First-principles data

Calculations on Sb3Al2P4As (R3m) with DFT (PBEsol) (remark: doubtful: it relaxed to a cell whose proportions differ from the given one's by over 8%) yield a unit cell volume (hexagonal axes) of 788.2 Å³, a number of atoms in the cell of 30 and a volume per atom of 26.27 Å³.
With WC, we obtain for MgHf2C (R3m) a cell volume (hexagonal axes, Z = 3) of 214.5 Å³.